Co2FeGeO6 (R3) | r2SCAN+U | phonon cutoff frequency 713 1/cm | highest LO phonon frequency at Γ 713 1/cm | first moment of the normalized phonon density of states 402 1/cm | ΘD from the first moment of the phonon DOS 772 K | maximum phonon gap width Δω_max 27 1/cm | vibrational zero-point energy 74.8 meV atom⁻¹
BaRhPt2Ga4 (R-3m) | r²SCAN | L* (CIELAB colour) 76 | color coordinate a* -2 | CIELAB b* 13 | chroma C* 13
ordered Hf2CSe0.5S0.5 (P-6m2, #187) | r²SCAN | mean atoms-in-molecules (AIM) charge on Hf 1.83 e | mean atoms-in-molecules (AIM) charge on C -2.29 e | mean atoms-in-molecules (AIM) charge on Se -1.32 e | mean atoms-in-molecules (AIM) charge on S -1.43 e
tantalum nitride (100)/single-layer bismuth oxyiodide contact | r2SCAN+rVV10 | height of the monolayer above the substrate surface 3.06 Å | WF of the contact 3.18 eV | vacuum level shift on adding the 2D layer 0.799 eV
TiV2Cl6 (C2/m, #12) | r2SCAN+U+rVV10 shifted to the HSE06 gap | long-wavelength refractive index 1.90 | optical dielectric constant 3.63 | index of refraction at 589 nm 1.96 | long-wavelength refractive-index anisotropy 0.108 | birefringence at 589 nm 0.152 | Abbe number (νd) 17
SrAlSb (Pnma, #62) | r2SCAN+rVV10 | Al 3p orbital occupancy per atom 2.2 | Sb 5s orbital occupancy per atom 1.6 | DOS-weighted average of E − EF over occupied Sb 5s states -9.66 eV | Sb 5p orbital occupancy per atom 4.3 | DOS-weighted average of E − EF over occupied Sb 5p states -2.55 eV
InMoO4 (100) surface (P2_1/c, #14), O-terminated, with Mo beneath, from the bulk band edges | r2SCAN+U | surface IP 7.8 eV
Mg2CoSi2 (C2/m) | r²SCAN | unscreened Drude plasma energy 4.00 eV | lowest principal unscreened plasma frequency 3.10 eV | lowest bulk plasmon energy 16.84 eV | absorptance averaged over the solar spectrum in the opaque limit 46 % | visible transmittance T_vis at a film thickness of 10 nm 25 % | hyperbolic bandwidth 0.00 eV
Bi6GeSe10 (R-3m, #166) | r2SCAN + SOC (remark: The undoped crystal's own electrons and holes change the coefficient by 10 μV/K or more up to 10¹⁸ per cm³ at 300 K, up to 10¹⁹ at 600 K and up to 10²⁰ at 900 K, and the second set's often at heavier doping and lower temperature too. Those values, of which some even have their sign reversed, hang on the gap, and on giving electrons and holes the same relaxation time. r2SCAN usually makes a gap too narrow. HSE06 gives these bands a gap of 0.18 eV) | intrinsic Seebeck coefficient at 300 K -71 μV/K
LiIO4 (P21/c) | r²SCAN | B/G 1.82 | longitudinal sound velocity 3.64 km/s | transverse speed of sound 2.05 km/s | mean sound velocity vm 2.28 km/s | T_Debye 279 K | κph,min 0.73 W/(m·K)
Ba2ZnSi2O7 (C2/c, #15), electrons as charge carriers | r2SCAN + SOC | maximum power factor divided by relaxation time at 300 K 2.7 ×10¹⁰ W/(m K² s) | maximum power factor divided by relaxation time at 600 K 7.5 ×10¹⁰ W/(m K² s) | maximum power factor divided by relaxation time at 900 K 13 ×10¹⁰ W/(m K² s)
melt-quenched amorphous O0.6667Ti0.3333, Au_i, averaged over sites | HSE06 (remark: this method failed its lab check; a learned potential made the glass) | (3+/2+) thermodynamic transition level above the valence band edge 2.07 eV | (3+/2+) thermodynamic transition level below the conduction band edge 2.17 eV | (2+/+) thermodynamic transition level above the valence band edge 1.75 eV | (2+/+) thermodynamic transition level below the conduction band edge 2.49 eV | (3+/+) thermodynamic transition level above the valence band edge 1.91 eV | (3+/+) thermodynamic transition level below the conduction band edge 2.33 eV
C12H11N5O (P21) | r2SCAN+rVV10 | mean atoms-in-molecules (AIM) charge on C 0.39 e | mean atoms-in-molecules (AIM) charge on H 0.17 e | mean atoms-in-molecules (AIM) charge on O -0.68 e | mean atoms-in-molecules (AIM) charge on N -1.19 e
Fe4InGa (P-3m1), 1 + 1 superlattice | r²SCAN | elastic stiffness coefficient c13 78.70 GPa | elastic stiffness coefficient c33 242.6 GPa | elastic stiffness coefficient c44 58.97 GPa | largest single-site spin moment (m_max) 2.697 μB | element-resolved orbital moment for the most magnetic element 0.049 μB | Voigt-Reuss-Hill Poisson ratio ν_VRH 0.323
CaMgCo2F8 (Cmmm, #65) | r2SCAN+U | mean atoms-in-molecules (AIM) charge on Ca 1.68 e | mean atoms-in-molecules (AIM) charge on Mg 1.80 e | mean atoms-in-molecules (AIM) charge on Co 1.56 e | mean atoms-in-molecules (AIM) charge on F -0.82 e
BaHfN2(001) [P4/nmm] with a strontium oxide (100) [Fm-3m] overlayer | r2SCAN+rVV10 with HSE06 band edges | VBO (SrO − BaHfN2) -2.53 eV | CBO (SrO − BaHfN2) 0.107 eV
Gd3WB7 (Cmcm) | r²SCAN | modulus of rigidity (G) 143 GPa | E 334 GPa | Poisson ratio 0.17 | crystallographic density Dx 9.04 g cm⁻³ | inverse volume compressibility 168 GPa | universal anisotropic index 0.13
Pd7Cu4In (P-1, #2) | r²SCAN | mean atoms-in-molecules (AIM) charge on Pd -0.25 e | mean atoms-in-molecules (AIM) charge on Cu 0.23 e | mean atoms-in-molecules (AIM) charge on In 0.82 e
Bi2AlO4F (C2/m, #12) | SevenNet-0 (machine-learned potential) | cell volume per atom 15 Å3/atom
MgMnPdPt (I-4m2, #119) | r²SCAN | mean Bader basin volume V_Bader of Mg 5.2 Å^3 | mean Bader basin volume V_Bader of Mn 11.5 Å^3 | mean Bader basin volume V_Bader of Pd 19.8 Å^3 | mean Bader basin volume V_Bader of Pt 24.3 Å^3
In(SeO3)Cl (Pbca), at 600 K | r2SCAN+rVV10 | wavenumber below which vibrational modes carry 50% of the heat current 40 1/cm | wavenumber below which vibrational modes carry 90% of the heat current 109 1/cm
YMg2MnH8 (P-3m1, #164) | r²SCAN | calculated direct band gap 1.70 eV
Na4SrSi2Te6 (C2) | r2SCAN+rVV10 | distance to the convex hull 0.0 meV atom⁻¹ | energy of cohesion 3.34 eV/atom | crystallographic density Dx 4.12 g cm⁻³ | formation energy with SOC -0.935 eV/atom
Ca2Ni12Cu5 (R-3m, #166) | r²SCAN | Ca magnetic moment -0.05 μB